DFT results

With HSE06, we obtain for the O 1s core level of GeO8Zr3 (I-42m, #121) a core-level-to-VBM binding energy difference of 526.66 eV.
With HSE06, we obtain for the Mn 2p3/2 core level of gamma-MnO2 (C2/m) a core-level-to-VBM binding energy difference of 639.70 eV.
Calculations on the Al 2p3/2 core level of AlSiTe (R-3m, #166) with HSE06 yield a core-level-to-VBM binding energy difference of 73.52 eV.
With r2SCAN, we obtain for the Hg 4f core level of ordered Hg0.5Cd0.5Te (P-4m2, #115) (reference: mercury, in space group 166) a core-level-to-VBM binding energy difference of 99.77 eV, a XPS chemical shift of -0.13 eV, an initial-state shift of -0.57 eV and a relaxation contribution to the binding energy shift of 0.44 eV.
With HSE06, we obtain for the O 1s core level of hexagonal SrNiO3 (P63/mmc) a core-level-to-VBM binding energy difference of 526.44 eV.
With r2SCAN, we obtain for the Sn 3d core level of α-PbO2-type O2Sn (Pbcn, #60) (reference: white tin, in space group 141) a core-level-to-VBM binding energy difference of 484.31 eV, a XPS chemical shift of -0.59 eV, an initial-state shift of -2.40 eV and a relaxation contribution to the binding energy shift of 1.82 eV.
With HSE06, we obtain for the Ga 2p3/2 core level of ScGa7N8 (Cm) a core-level-to-VBM binding energy difference of 1112.13 eV.
Calculations on the O 1s core level of Mo3O8Zn2 (P63mc, #186) with HSE06 yield a core-level-to-VBM binding energy difference of 528.24 eV.
Calculations on the O 1s core level of CaAl2O4 (P21/c) with HSE06 yield a core-level-to-VBM binding energy difference of 526.77 eV.
With r2SCAN, we obtain for the Nb 3d core level of lithium niobite (LiNbO2) (reference: niobium, in space group 229) a core-level-to-VBM binding energy difference of 204.61 eV, a XPS chemical shift of 2.31 eV, an initial-state shift of 1.54 eV and a relaxation contribution to the binding energy shift of 0.77 eV.
With r2SCAN, we obtain for the O 1s core level of Ba4P2O (Cmce) (reference: IrO2, in space group 136) a core-level-to-VBM binding energy difference of 528.42 eV, a XPS chemical shift of -1.58 eV, an initial-state shift of -2.52 eV and a relaxation contribution to the binding energy shift of 0.94 eV.
Calculations on the Pb 4f7/2 core level of PbSnTe2 (P4/mmm, #123) with HSE06 yield a core-level-to-VBM binding energy difference of 136.46 eV.